[an optimally tuned hybrid (PBE-based)] Ag3PSe4 (space group Pmn2_1): tuned share of exact exchange at short range = 28.7 %, spread of the Wannier function that it's tuned on = 4.29 Å²